Formula & Symmetry & Theory & Remark & Result \\
\hline
HfTiP & P4/nmm & r2SCAN+SOC & - & unit cell volume (Z = 2) 95.73 Å³ \\
MoGaO$_2$ & #11 & r2SCAN & - & unit cell volume (72 atoms) 845.3 Å³ \\
CSi$_9$ & #44 & PBEsol & - & unit cell volume 353.9 Å³; number of atoms in the cell 20 \\
Al$_3$BiO$_6$ & R3 & PBEsol & - & unit cell volume (hexagonal axes) 300.1 Å³; number of formula units Z 3 \\
VMnCsF$_6$ & #74 & r2SCAN & - & unit cell volume (Z = 4) 594.0 Å³ \\
ordered In$_{0.5}$Al$_{0.5}$As$_{0.25}$P$_{0.75}$ & #156 & PBEsol & - & unit cell volume 187.4 Å³; number of atoms in the cell 8 \\
Os$_3$ScB$_4$ & #176 & r2SCAN & - & unit cell volume (Z = 2) 169.6 Å³; volume per atom 10.60 Å³ \\
FeRh4ZnCd2 & P4/mmm & PBEsol & not the ground state & unit cell volume 116.7 Å³; number of atoms in the cell 8 \\